First-principles data

Within r2SCAN+D4, Te incorporated on the I sublattice in SbSeI in P2₁/c (1 in 12) (remark: doubtful: it includes the strain energy of another functional's geometry) is found to have a substitutional energy of 1.6 eV.